Simulation summary

According to DFT-r2SCAN, the ($\mathrm{Ge_{Al}}$ + $\mathrm{Mg_{Al}}$) complex in sapphire (aluminum oxide) (remark: some electrons of Ge_Al–Mg_Al(-3) may be the host's own) has an E(-3/-2) - E$_{VBM}$ of 7.26 eV.

According to DFT-HSE06, $\mathrm{Ge_{P}}$ in sodium monophosphide in P2$_1$2$_1$2$_1$, orthorhombic (position 4a, x/a = 0.15, y/b = 0.18, z/c = 0.12) has an E(0/+1) - E$_{VBM}$ of 0.18 eV, an E$_{CBM}$ - E(0/+1) of 1.37 eV, an E(-1/0) - E$_{VBM}$ of 0.61 eV and an E$_{CBM}$ - E(-1/0) of 0.94 eV.

According to r2SCAN with HSE06 band edges, $\mathrm{Ca_{La}}$ in SrLaMgTaO$_6$ in Pc, monoclinic has an E(-1/0) - E$_{VBM}$ of 0.97 eV and an E$_{CBM}$ - E(-1/0) of 4.83 eV.

At the r2SCAN+rVV10 with HSE06 band edges level, $\mathrm{F_{O}}$ in K$_5$AgO$_2$S in P4/mmm, tetragonal shows an E(0/+1) - E$_{VBM}$ of 2.06 eV, an E$_{CBM}$ - E(0/+1) of 0.88 eV, an E(-1/0) - E$_{VBM}$ of 2.55 eV and an E$_{CBM}$ - E(-1/0) of 0.38 eV.

According to DFT-HSE06, $\mathrm{O_{As}}$ in Hg$_2$Ge$_2$AsP$_3$ in C2, monoclinic has an E(0/+1) - E$_{VBM}$ of 0.49 eV and an E$_{CBM}$ - E(0/+1) of 0.00 eV.

At the r2SCAN+rVV10 with HSE06 band edges level, $\mathrm{V_{Al}}$ in Ag$_3$InAl$_2$Se$_6$ in I$\bar{4}$, tetragonal (Wyckoff 2d, x = 0, y = 0.5, z = 0.75) shows an E(-3/-2) - E$_{VBM}$ of 1.41 eV and an E$_{CBM}$ - E(-3/-2) of 0.40 eV.

According to r2SCAN with HSE06 band edges, $\mathrm{O_{i}}$ in low quartz (silica) has an E(0/+1) - E$_{VBM}$ of 1.09 eV, an E$_{CBM}$ - E(0/+1) of 6.69 eV, an E(-1/0) - E$_{VBM}$ of 3.95 eV, an E$_{CBM}$ - E(-1/0) of 3.83 eV, an E(-2/-1) - E$_{VBM}$ of 4.95 eV and an E$_{CBM}$ - E(-2/-1) of 2.83 eV.

According to DFT-HSE06, $\mathrm{V_{Te}}$ in Ag$_2$InGaTe$_2$Se$_2$ in C2, monoclinic (remark: further charges may be stable) has an E(0/+2) - E$_{VBM}$ of 0.47 eV and an E$_{CBM}$ - E(0/+2) of 0.68 eV.

According to DFT-HSE06, $\mathrm{Li_{Zn}}$ in ZnIn$_2$TeSe$_3$ in P1, triclinic (remark: further charges may be stable) has an E(-1/0) - E$_{VBM}$ of 0.05 eV and an E$_{CBM}$ - E(-1/0) of 1.60 eV.

According to DFT-HSE06, $\mathrm{Li_{Cd}}$ in HgCdS$_2$ in Pna2$_1$, orthorhombic has an E(-1/+1) - E$_{VBM}$ of 0.32 eV and an E$_{CBM}$ - E(-1/+1) of 1.00 eV.

At the r2SCAN with HSE06 band edges level, $\mathrm{Ce_{Zr}}$ in HZO in P2$_1$, monoclinic shows an E(-1/0) - E$_{VBM}$ of 3.66 eV and an E$_{CBM}$ - E(-1/0) of 2.05 eV.

At the r2SCAN+rVV10 with HSE06 band edges level, $\mathrm{F_{Se}}$ in Ag$_2$BeSnSe$_4$ in I$\bar{4}$, tetragonal shows an E(0/+1) - E$_{VBM}$ of 0.51 eV, an E$_{CBM}$ - E(0/+1) of 0.92 eV, an E(-1/0) - E$_{VBM}$ of 0.56 eV and an E$_{CBM}$ - E(-1/0) of 0.87 eV.

According to r2SCAN+rVV10 with HSE06 band edges, F on Se's site in Ga7Se10 in R32 (site 9d at 0.59 0 0) (remark: further charges may be stable) has an E(-1/+1) - E$_{VBM}$ of 1.38 eV and an E$_{CBM}$ - E(-1/+1) of 1.17 eV.

According to DFT-HSE06, $\mathrm{Br_{S}}$ in P$_2$S$_7$ in P2$_1$/c, monoclinic (Wyckoff position 4e at (0.45, 0.1, 0.62)) has an E(0/+1) - E$_{VBM}$ of 1.71 eV, an E$_{CBM}$ - E(0/+1) of 1.25 eV, an E(-1/0) - E$_{VBM}$ of 1.83 eV and an E$_{CBM}$ - E(-1/0) of 1.13 eV.

According to DFT-HSE06, $\mathrm{As_{Si}}$ in chalcopyrite magnesium silicon phosphide in I$\bar{4}$2d, tetragonal has an E(0/+1) - E$_{VBM}$ of 1.76 eV and an E$_{CBM}$ - E(0/+1) of 0.25 eV.

According to DFT-r2SCAN, $\mathrm{In_{Al}}$ in non-crystalline aluminum-silicon-oxygen (25 at.% Al, 12.5 at.% Si and 62.5 at.% O) (avg. over sites) (remark: the same calculation in HSE06 failed its lab check; a learned potential made the glass) has an E(0/+1) - E$_{VBM}$ of -0.08 eV, an E(-1/0) - E$_{VBM}$ of 3.71 eV, an E(-2/-1) - E$_{VBM}$ of 3.31 eV and an E(-2/0) - E$_{VBM}$ of 3.51 eV.

At the DFT-r2SCAN level, the ($\mathrm{W_{Mo}}$ + $\mathrm{H_{i}}$) complex in 2H-molybdenum disulphide shows an E(0/+1) - E$_{VBM}$ of 0.65 eV and an E(-1/0) - E$_{VBM}$ of 0.86 eV.

According to r2SCAN with HSE06 band edges, Mn on Sc's site in B-type Sc2O3 in C2/m (site 4i at 0.47 0 0.18) (remark: further charges may be stable) has an E(0/+1) - E$_{VBM}$ of 2.53 eV, an E$_{CBM}$ - E(0/+1) of 2.70 eV, an E(-1/0) - E$_{VBM}$ of 3.21 eV and an E$_{CBM}$ - E(-1/0) of 2.02 eV.

According to DFT-HSE06, $\mathrm{Ge_{P}}$ in fibrous red phosphorus (Wyckoff site 2i, x = 0.29, y = 0.37, z = 0.33) has an E(0/+1) - E$_{VBM}$ of 0.44 eV, an E$_{CBM}$ - E(0/+1) of 1.90 eV, an E(-1/0) - E$_{VBM}$ of 1.11 eV and an E$_{CBM}$ - E(-1/0) of 1.24 eV.

According to r2SCAN with HSE06 band edges, Mg on La's site in La2Zr2O7 in C2/m has an E(-1/0) - E$_{VBM}$ of 1.25 eV and an E$_{CBM}$ - E(-1/0) of 4.38 eV.

At the DFT-HSE06 level, $\mathrm{Hf_{In}}$ in zinc blende indium arsenide (remark: further charges may be stable) shows an E(0/+1) - E$_{VBM}$ of 0.43 eV and an E$_{CBM}$ - E(0/+1) of 0.00 eV.

According to DD-RSH-CAM, $\mathrm{Sn_{i}}$ in Ba$_4$Sn$_3$O$_{10}$ in I4/mmm, tetragonal (remark: further charges may be stable) has an E(+2/+4) - E$_{VBM}$ of 2.76 eV, an E$_{CBM}$ - E(+2/+4) of 1.65 eV, an E(-1/+2) - E$_{VBM}$ of 4.20 eV and an E$_{CBM}$ - E(-1/+2) of 0.21 eV.

According to DFT-HSE06, $\mathrm{Cl_{Se}}$ in CuAuSe$_4$ in P2$_1$/m, monoclinic (Wyckoff position 2e at (0.65, 0.25, 0.07)) (remark: further charges may be stable) has an E(0/+1) - E$_{VBM}$ of 0.47 eV and an E$_{CBM}$ - E(0/+1) of 0.02 eV.

At the DD-RSH-CAM level, O vacancy in PdSeO4 in C2/c (site 8f at 0.18 0.08 0.78) (remark: further charges may be stable) shows an E(-1/0) - E$_{VBM}$ of 3.44 eV and an E$_{CBM}$ - E(-1/0) of 2.15 eV.